First-principles data

compound; symmetry; functional; result
monoclinic Na3PaPu2Se6; C2/m; r²SCAN+rVV10; "number of electrons in occupied 4p states per Se atom 4.6; occupied Se 4p band center relative to the Fermi level -3.65 eV"
rhombohedral Tl8SnO6; R-3; r²SCAN+rVV10; "number of electrons in occupied 5p states per Sn atom 0.9; VBM-referenced center of mass of the occupied Sn 5p partial DOS -3.84 eV; number of electrons in occupied 2p states per O atom 4.9; VBM-referenced center of mass of the occupied O 2p partial DOS -2.40 eV"
orthorhombic Ca2Mg5Pt3; Cmc21; r²SCAN; "number of electrons in occupied 5d states per Pt atom 9.6; occupied Pt 5d band center relative to the Fermi level -3.21 eV"
tetragonal FePd3Pt4; I4/mmm; r²SCAN; "number of electrons in occupied 3d states per Fe atom 6.3; occupied Fe 3d band center relative to the Fermi level -4.11 eV; number of electrons in occupied 4d states per Pd atom 9.2; occupied Pd 4d band center relative to the Fermi level -2.95 eV; number of electrons in occupied 5d states per Pt atom 9.0; occupied Pt 5d band center relative to the Fermi level -3.29 eV"
tetragonal HfTiNbPt; P4mm; r²SCAN; "number of electrons in occupied 5d states per Pt atom 8.9; occupied Pt 5d band center relative to the Fermi level -4.09 eV"
orthorhombic VMo2Ir3; Pmmm; r²SCAN; "number of electrons in occupied 3d states per V atom 3.8; occupied V 3d band center relative to the Fermi level -1.95 eV; number of electrons in occupied 4d states per Mo atom 5.2; occupied Mo 4d band center relative to the Fermi level -3.02 eV; number of electrons in occupied 5d states per Ir atom 7.8; occupied Ir 5d band center relative to the Fermi level -3.50 eV"
monoclinic RbBiIF3; C2/m; r²SCAN; "number of electrons in occupied 5p states per I atom 5.5; VBM-referenced center of mass of the occupied I 5p partial DOS -0.87 eV; number of electrons in occupied 2p states per F atom 5.6; VBM-referenced center of mass of the occupied F 2p partial DOS -4.00 eV"
orthorhombic Lu3B5O12; Pmna; r²SCAN; "number of electrons in occupied 5d states per Lu atom 1.1; VBM-referenced center of mass of the occupied Lu 5d partial DOS -3.26 eV; number of electrons in occupied 4f states per Lu atom 14; VBM-referenced center of mass of the occupied Lu 4f partial DOS -1.87 eV; number of electrons in occupied 2p states per B atom 1.0; VBM-referenced center of mass of the occupied B 2p partial DOS -5.58 eV"